Computed values

NiO₃Pt (#148) by r2SCAN+U → cell volume (hexagonal axes, Z = 6) 317.7 Å³, volume per atom 10.59 Å³
AlCuP₂S₆ (#4) by r2SCAN+rVV10 → cell volume 397.4 Å³, number of formula units Z 2, volume per atom 19.87 Å³